| Formula | Symmetry | System | Method | Remark | Result |
|---|---|---|---|---|---|
| LiC (101) [Immm]/RbBr (100) [Fm-3m] | - | - | r²SCAN+rVV10 | - | ideal work of separation (W$_{sep}$) 0.243 J m⁻²; minimum interfacial distance 2.73 Å; interface dipole 0.403 eV |
| Lu$_{3}$AgGa$_{2}$ | No. 123 | - | r²SCAN | - | lowest optical phonon frequency at Γ (imaginary shown as negative) 62.61 cm^-1 |
| Ca$_{3}$Cr$_{3}$N$_{5}$ | No. 2 | at 600 K | r²SCAN | - | median mean free path Λ of thermal energy carriers 13 nm; median group velocity v$_{g}$ of the heat carriers 3.5 km/s; median lifetime of the phonons responsible for heat conduction 3.1 ps |
| Sc$_{3}$RuC$_{4}$ | No. 71 | - | r²SCAN | - | shear elastic modulus 120 GPa; elastic modulus 299 GPa |
| PbZrO$_{3}$/SrHf$_{0.5}$Ge$_{0.5}$O$_{3}$, (001) orientation, at the in-plane lattice constant of PrScO$_{3}$ | - | - | a dielectric-dependent hybrid + SOC | - | E$_{v}$(PbZrO$_{3}$) - E$_{v}$(SrHf$_{0.5}$Ge$_{0.5}$O$_{3}$) 1.186 eV; calculated E$_{g}$(PbZrO$_{3}$) 3.365 eV; calculated E$_{g}$(SrHf$_{0.5}$Ge$_{0.5}$O$_{3}$) 6.734 eV |
| KNbO3 | P4mm | -4.5% uniaxial strain along [001] | r²SCAN | - | lowest optical phonon frequency at Γ (imaginary shown as negative) -235.4 cm^-1 |
| Mn$_{2}$FeCo | No. 38 | +0.5% biaxial strain in the (001) plane | r²SCAN | - | volume per atom 10 Å³ per atom |
| TlSrBr2Cl | Cmcm | - | HSE | - | calculated minimum direct energy gap 4.90 eV; calculated E$_{gap}$ with SO coupling 4.34 eV; calculated lowest direct bandgap including spin-orbit interaction 4.68 eV |
| CdGeN$_{2}$(110) slab | No. 122 | N-terminated, with CdGe beneath | r²SCAN | - | surface formation energy 1.7 J m⁻² |
| Ba$_{6}$MgAu$_{3}$ | No. 11 | - | r²SCAN | - | electric field gradient (EFG) V$_{zz}$ at magnesium nuclei -0.47 ×10²¹ V/m²; EFG asymmetry (Mg) 0.45; magnitude of e²qQ/h at the Mg site 2.26 MHz; highest ν$_{NQR}$(Mg) 0.653 MHz |
| Li$_{2}$CdSiSe$_{4}$ | No. 121 | - | HSE06+D3 | - | magnetic moment 0.0 Bohr magnetons per atom |
| α-Mg$_{2}$P$_{2}$O$_{7}$(110) slab | No. 14 | O-terminated, with 3 O beneath | r²SCAN | - | surface formation energy 0.7 J m⁻² |
| Ni2CuIn | Fm-3m | - | PET-OMat-S (machine-learned potential) | doubtful: the cell is unstable against strain in DFT | C11 121.9 GPa; C12 151.7 GPa; C44 79.08 GPa |
| BaPt$_{2}$In$_{5}$ | No. 71 | - | r²SCAN | - | σ$_{abs}$/V for a small spherical nanoparticle in water at λ = 400–700 nm 19 μm²/μm³; σ$_{abs}$/V for a small spherical nanoparticle in water at λ = 700–1350 nm 3.7 μm²/μm³ |
| MnNi$_{9}$Sn$_{2}$ | No. 123 | - | r²SCAN | - | density of states at the Fermi level with spin-orbit coupling 0.64 per eV per atom |
| Ta$_{3}$Rh$_{4}$In | No. 51 | - | r²SCAN | - | electric field gradient (EFG) V$_{zz}$ at indium nuclei 2.66 ×10²¹ V/m²; EFG asymmetry (In) 0.16; magnitude of e²qQ/h at the In site 49.6 MHz; highest ν$_{NQR}$(In) 8.25 MHz |
| ZrReSi | No. 62 | - | r²SCAN | - | volume per atom 16 Å³ per atom |
| Sr$_{2}$FeHfO$_{6}$ | No. 123 | - | r²SCAN+U | - | R(450 nm) 21 %; R(550 nm) 15 %; R(633 nm) 14 %; R(650 nm) 15 % |
| Ti6MnAs2 | P-62m | - | r²SCAN | - | width of the energy range where the principal components of Re ε differ in sign 0.00 eV; interband ε$_{2}$ averaged over 800–2500 nm 44 |
| YNi$_{3}$Ge$_{2}$ | No. 12 | - | r²SCAN | - | ρλ along the worst axis 27.2 ×10⁻¹⁶ Ω m²; spin polarization of the current 8 % |
| SrBiO$_{2}$Br(101) slab | No. 63 | SrBiO$_{2}$Br-terminated, with SrBiO$_{2}$Br beneath, from the bulk band edges | HSE | - | surface ionization energy 5.6 eV |
| phoenicochroite (Pb$_{2}$CrO$_{5}$) | - | - | r²SCAN | - | closest Cr–O contact distance 1.64 Å; closest Pb–O contact distance 2.29 Å |
| MoPO₄ | Cmcm | - | r²SCAN+U | - | energy offset ΔE to the next same-spin valence band 0.00 eV |
| GaAl$_{4}$As$_{2}$Sb$_{3}$ | No. 119 | - | GGA-PBEsol | - | formation enthalpy -0.2 eV/atom |